film of orthorhombic W2C (111) on tetragonal TaP (103) by r2SCAN+rVV10 -> separation work 3.58 J m-2, shortest interatomic distance across the interface 2.33 Å, Φ(W2C) − Φ(TaP) -0.56 eV
film of monoclinic TiS3 (001) on cubic CaSe (100) by r2SCAN+rVV10 -> separation work 0.34 J m-2, shortest interatomic distance across the interface 3.25 Å, interfacial dipole 0.24 eV
Fm-3m PbS(100) on Fm-3m AgBr(100) by r2SCAN+rVV10 -> separation work 0.743 J m-2, shortest interatomic distance across the interface 2.64 Å, interfacial dipole -1.09 eV
film of cubic LaSb (100) on hexagonal Zr2InN (0001) by r2SCAN+rVV10 -> separation work 2.13 J m-2, shortest interatomic distance across the interface 2.86 Å, Φ(LaSb) − Φ(Zr2InN) -0.60 eV